First-principles data

According to r²SCAN, Ca3PbS4 [P21/m] has a density of 3.92 g/cm³, an energy above competing phases of 17 meV/atom and a cohesive energy of 4.60 eV/atom.

At the r²SCAN level, Ti4InAlN2 [Pmma] shows a density of 5.48 g/cm³, an energy above competing phases of 3 meV/atom, a cohesive energy of 5.53 eV/atom and a states at Fermi level of 0.50 per eV per atom.

At the PBEsol level, Cr2Ru [I4/mmm] shows a density of 9.45 g/cm³, an energy above competing phases of 124 meV/atom and a states at Fermi level of 1.29 per eV per atom.

According to r2SCAN+U, NiVO4 [Cmcm] has a density of 4.30 g/cm³.

According to r2SCAN+rVV10, Cs3RbTe3S3 [P1] has a density of 4.31 g/cm³, an energy above competing phases of 19 meV/atom and a cohesive energy of 2.97 eV/atom.

According to r²SCAN, Ti4Mo2Mn7 [R-3m] has a density of 6.90 g/cm³, a cohesive energy of 4.14 eV/atom and a states at Fermi level of 0.85 per eV per atom.

According to r²SCAN, ZrCo3B2 [R-3m] has a density of 7.99 g/cm³, a cohesive energy of 5.83 eV/atom and a states at Fermi level of 0.37 per eV per atom.

At the r²SCAN level, Ti3Mn3N [Fd-3m] shows a density of 5.93 g/cm³, a cohesive energy of 4.74 eV/atom and a states at Fermi level of 0.79 per eV per atom.

According to r²SCAN, Ru5B2 [Cm] has a density of 10.80 g/cm³, an energy above competing phases of 59 meV/atom, a cohesive energy of 6.41 eV/atom and a states at Fermi level of 0.47 per eV per atom.

At the r²SCAN level, amorphous B21C5Co30Fe44 (remark: a learned potential made the glass) shows a density of 7.583 g/cm³, a mean coordination of 11.815, a mean bond length of 2.413 Å and a formation energy of 0.044 eV/atom.

According to r²SCAN, Ti4O3N2 [C2] has a density of 4.88 g/cm³, an energy above competing phases of 14 meV/atom, a cohesive energy of 6.70 eV/atom and a states at Fermi level of 0.29 per eV per atom.

At the r²SCAN level, amorphous Co81P19 (remark: a learned potential made the glass) shows a density of 8.163 g/cm³ and a formation energy of -0.084 eV/atom.